Calculated properties

Calculations on C49 titanium disilicide (space group Cmcm, No. 63) with DFT (r2SCAN) yield a high-energy cut-off of the phonon spectrum of 59 meV.
With DFT (r2SCAN), we obtain for CuRh2Se4 (space group Fd-3m, No. 227) a high-energy cut-off of the phonon spectrum of 30 meV.
Calculations on La3Mg2Ag3In (space group Amm2, No. 38) with DFT (r2SCAN) yield a high-energy cut-off of the phonon spectrum of 29 meV.
Calculations on n-type carriers in CuBS2 (space group I-42d, No. 122) with PBEsol on HSE06 bands with spin–orbit coupling yield a high-energy cut-off of the phonon spectrum of 86 meV.
With DFT (r2SCAN), we obtain for Li3Hg (space group Fm-3m, No. 225) a high-energy cut-off of the phonon spectrum of 48 meV.